r2SCAN run on orthorhombic Ni14ZnGa (Amm2) finished: cell volume per atom = 10.8 Å³/atom
rVV10 run on orthorhombic CTe2 (Ibam) finished: cell volume per atom = 33.2 Å³/atom